We ran MACE-MPA-0 (machine-learned potential) on Zn2HgO3 (space group C2/m, #12) and found that its average volume per atom is 12.5 Å^3/atom. When a Sb-on-Co substitution (Sb_{Co}) in A15 V3Co (1-in-8 replacement) is calculated with vdW-DF3-opt2, the D(E) averaged from about 0.4 eV below to about 0.4 eV above E_F is 1.140 states/eV per atom. When MnGaIrO6 (space group C2/c, #15) is calculated with r2SCAN+U, the valence-band separation E_v1 − E_v2 within the VBM spin channel is 0.07 eV. When Bi3AsO7 (space group P-1) is calculated with r2SCAN, the E_f is -1.31 eV/atom. When NaIrH2Cl8 (space group C2/m, #12) is calculated with r2SCAN+rVV10 shifted to the HSE06 gap, the calculated blueshift of the absorption onset from the bandgap is 0.09 eV, the optical absorption edge at 10 μm⁻¹ (direct transitions only) is 1.80 eV, the 589 nm absorption coefficient due to k-conserving transitions is 17 per μm and the theoretical maximum power conversion efficiency of a 0.5 μm thick solar cell from direct absorption is 27.9 %. When CaPd2AgZn2 (space group P-3m1) is calculated with HSE06, the C33 is 67.43 GPa, the C44 is 22.88 GPa, the Poisson's ratio (Hill) is 0.340, the longitudinal sound speed in the polycrystalline material is 3.670 km/s, the v_t (polycrystal) is 1.807 km/s and the Θ_D (elastic) is 228.0 K. When Zr3Zn3Ga2 (space group Cmcm, #63) is calculated with r2SCAN, the bare plasma frequency ω_pl is 2.74 eV, the √⟨v_F²⟩ is 3.05 ×10⁵ m/s, the ρλ is 22.0 ×10⁻¹⁶ Ω m², the ω_p,min is 2.65 eV, the maximum Drude plasma frequency is 2.80 eV and the ρ × λ (best axis) is 21.1 ×10⁻¹⁶ Ω m². When the Ge vacancy (V_{Ge}) in olivine-type Mg2GeSe4 is calculated with HSE06 (remark: further charges may be stable), the (+2/+1) charge transition level above the VBM is 0.97 eV, the (+2/+1) charge transition level below the CBM is 1.45 eV, the (+1/0) charge transition level above the VBM is 1.24 eV and the (+1/0) charge transition level below the CBM is 1.19 eV. We ran r2SCAN on ZrFe3(10-13) (space group P63/mmc, #194) and found that its surface energy per unit area is 2.45 J/m2. When Er(NO3)3 (space group P21/c, #14) is calculated with HSE06 (remark: 4f levels left out), the calculated bandgap is 5.35 eV. When Pd2AgAu (space group I4/mmm) is calculated with r2SCAN, the 4d-projected local density of states at the Fermi level per eV per palladium atom is 0.54, the 4d-projected local density of states at the Fermi level per eV per silver atom is 0.067 and the 5d-projected local density of states at the Fermi level per eV per gold atom is 0.13. We ran r2SCAN+rVV10 on RbGeI3 (space group P212121, #19) and found that its E_above_hull is 0.0 meV atom⁻¹, its cohesive energy E_c is 2.74 eV/atom, its density is 4.69 g/cm3 and its formation energy E_f calculated with spin–orbit coupling (SOC) is -0.877 eV/atom.